Calculated properties

Task: estimate the DFT (r2SCAN) result for Ti4Cd4B7 in P-3m1.
Answer: total magnetic moment per formula unit 0.00 Bohr magnetons

Task: estimate the DFT (r2SCAN) result for Li2CrInO4 in C2/m.
Answer: total magnetic moment per formula unit 0.00 Bohr magnetons

Task: estimate the r2SCAN+rVV10 result for BaSb2Te4 in P63mc.
Answer: total magnetic moment per formula unit 0.00 Bohr magnetons

Q: What does PBEsol0 give for Cu2MnSiS3Se in Cm (remark: another spin order may be lower)?
A: The total magnetic moment per formula unit is 5.00 Bohr magnetons.

Task: estimate the DFT (PBE) result for BaAu2 in P6/mmm.
Answer: total magnetic moment per formula unit 0.00 Bohr magnetons

Q: What does r2SCAN+rVV10 give for Pt2TeSe4 in P3m1?
A: The total magnetic moment per formula unit is 0.00 Bohr magnetons.

Q: What does DFT (r2SCAN) give for Ti2TcFe in Fm-3m?
A: The total magnetic moment per formula unit is 0.47 Bohr magnetons.

Task: estimate the DFT (r2SCAN) result for Ta6VFe in I4/mmm.
Answer: total magnetic moment per formula unit 1.26 Bohr magnetons

Task: estimate the DFT (r2SCAN) result for WMoC2 in Imm2.
Answer: total magnetic moment per formula unit 0.00 Bohr magnetons

Q: What does DFT (PBEsol) give for TiMnPb2Si2 in C2/m (remark: another spin order may be lower)?
A: The total magnetic moment per formula unit is 3.34 Bohr magnetons.

Q: What does HSEsol give for EuIn2As2 in P63/mmc?
A: The total magnetic moment per formula unit is 7.0 Bohr magnetons.

Task: estimate the hybrid DFT (HSE06) result for Ba3Hf2TaNbO12 in Cmme.
Answer: total magnetic moment per formula unit 0.00 Bohr magnetons

Task: estimate the OFR2 result for ZrCo2In in Fm-3m (remark: other calculations of this phase find no net moment).
Answer: total magnetic moment per formula unit 1.04 Bohr magnetons

Q: What does PBEsol+SOC give for BaCo2Ge in P63/mmc (remark: another spin order may be lower)?
A: The total magnetic moment per formula unit is 2.65 Bohr magnetons.

Task: estimate the DFT (r2SCAN) result for ZrNbFe3Co in R3m (remark: doubtful).
Answer: total magnetic moment per formula unit 0.00 Bohr magnetons

Q: What does hybrid DFT (HSE06) give for Mg3ZnS4 in P-43m?
A: The total magnetic moment per formula unit is 0.00 Bohr magnetons.